Calculated properties

Task: estimate the r2SCAN+rVV10 result for triclinic AgP15 (P-1).
Answer: K/μ 1.36, longitudinal sound velocity vL 4.55 km/s, sound velocity vT (shear mode) 2.77 km/s, Debye sound velocity vD 3.06 km/s, Debye characteristic temperature 334 K and lower limit of lattice thermal conductivity 0.75 W/m-K

Q: What does r2SCAN+rVV10 give for orthorhombic KSr3Br7 (Cmcm)?
A: The Vzz at the K nucleus is 2.70 ×10²¹ V/m², the potassium electric field gradient (EFG) asymmetry parameter is 0.37, the magnitude of CQ(K) is 3.93 MHz and the highest pure quadrupole resonance frequency of potassium is 2.01 MHz.

Q: What does r²SCAN give for SrNiN3 (C2/m)?
A: The Fröhlich α (electrons) is 2.41, the Eb (electron polaron) is 91 meV, the polaronic electron mass is 5.4 mₑ and the average ħω_LO is 37 meV.

Task: estimate the HSE result for NaCa2AsO (P4/mmm).
Answer: calculated band gap 1.67 eV